* cobalt monosilicide (100)/TiIr₃ (100) interface: r2SCAN+rVV10 W_sep 4.58 J/m², closest atomic contact across the interface 2.27 Å, ΔΦ (CoSi relative to TiIr₃) -0.48 eV
* R-3c Al2O3(01-12) on Pnma BaI2(101): r2SCAN+rVV10 W_sep 0.491 J/m², closest atomic contact across the interface 2.81 Å, interfacial dipole shift -1.65 eV
* ditantalum nitride (101̄0)/antimony trisulfide (100) interface: r2SCAN+rVV10 (remark: this method failed a lab check: work of separation) W_sep 2.47 J/m²
* Nb₂Se₃ (101̄)/Bi₁₂GeO₂₀ (110) interface, fit 2: r2SCAN+rVV10 (remark: this method failed a lab check: work of separation) W_sep 0.474 J/m²
* I4/mcm CuAl2(110) on R-3m PdCoO2(01-15): r2SCAN+rVV10 W_sep 3.84 J/m², closest atomic contact across the interface 1.76 Å, ΔΦ (CuAl₂ relative to PdCoO₂) 0.186 eV
* I41/a BaMoO4(001) on Cmc21 Bi2GeO5(100): r2SCAN+rVV10 W_sep 0.93 J/m², closest atomic contact across the interface 2.46 Å, interfacial dipole shift -0.75 eV
* calcium hydride chloride (001)/KLaO₂ (101̄4) interface: r2SCAN+rVV10 W_sep 0.35 J/m², closest atomic contact across the interface 3.13 Å, interfacial dipole shift 0.34 eV
* hexagonal carbon (0001)/copper (100) interface, fit 3: r2SCAN+rVV10 W_sep 0.499 J/m², closest atomic contact across the interface 3.01 Å, ΔΦ (C relative to Cu) -0.280 eV
* PtTe (0001)/molybdenum diphosphide (010) interface: r2SCAN+rVV10 W_sep 0.523 J/m², closest atomic contact across the interface 2.69 Å, ΔΦ (PtTe relative to MoP₂) -0.135 eV
* I41/amd Mo2N(101) on I-42m Zr3GeO8(101): r2SCAN+rVV10 (remark: this method failed a lab check: work of separation) W_sep 2.46 J/m²
* Pnma MoO3(100) on P-31m SrSb2O6(10-12): r2SCAN+rVV10 W_sep 0.297 J/m², closest atomic contact across the interface 2.46 Å, interfacial dipole shift -0.229 eV
* Fm-3m SrF2(110) on Pm-3m SrTiO3(110): r2SCAN+rVV10 W_sep 0.801 J/m², closest atomic contact across the interface 2.42 Å, interfacial dipole shift -1.85 eV
* Pnma Cr3C2(001) on I41/a BaWO4(001): r2SCAN+rVV10 (remark: this method failed a lab check: work of separation) W_sep 1.78 J/m²
* hexagonal carbon (0001)/Ba₃Nb₂O₈ (0001) interface: r2SCAN+rVV10 (remark: this method failed a lab check: work of separation) W_sep 0.32 J/m²
* AlInP₂ (100) [zincblende (110)]/calcium fluoride (110) interface: r2SCAN+rVV10 W_sep 1.19 J/m², closest atomic contact across the interface 1.81 Å, interfacial dipole shift 3.24 eV
* palladium monogermanide (011)/K₂MgH₄ (001) interface: r2SCAN+rVV10 (remark: this method failed a lab check: work of separation) W_sep 0.55 J/m²
* molybdenum phosphide (101̄1)/magnesium silicon arsenide (001) interface: r2SCAN+rVV10 (remark: this method failed a lab check: work of separation) W_sep 2.35 J/m²
* sodium yttrium sulfide (0001)/aluminum arsenide (111)A interface, fit 3: r2SCAN+rVV10 W_sep 0.832 J/m², closest atomic contact across the interface 2.52 Å, interfacial dipole shift -3.35 eV
* indium (101)/zinc oxide (0001)A interface: r2SCAN+rVV10 (remark: this method failed a lab check: work of separation) W_sep 1.55 J/m²
* ScPt₃ (100)/rubidium fluoride (100) interface: r2SCAN+rVV10 (remark: this method failed a lab check: work of separation) W_sep 0.917 J/m²
* indium phosphide (110)/gallium arsenide (110) interface: r2SCAN+rVV10 W_sep 1.74 J/m², closest atomic contact across the interface 2.35 Å, interfacial dipole shift -0.0527 eV
* copper (100)/Sr₃Sn₂O₇ (100) interface: r2SCAN+rVV10 (remark: this method failed a lab check: work of separation) W_sep 0.93 J/m²
* magnesium fluoride (101)/Mg₂PN₃ (100) interface: r2SCAN+rVV10 W_sep 1.80 J/m², closest atomic contact across the interface 1.93 Å, interfacial dipole shift 1.51 eV
* FeAl₆ (100)/copper (111) interface, fit 2: r2SCAN+rVV10 W_sep 2.76 J/m², closest atomic contact across the interface 2.33 Å, ΔΦ (FeAl₆ relative to Cu) -0.974 eV